Calculated properties

## LiInCu4 (F-43m)
PET-OMAD-S (machine-learned potential) results
volume of the conventional unit cell (Z = 4): 327.2 Å³
volume per atom: 13.63 Å³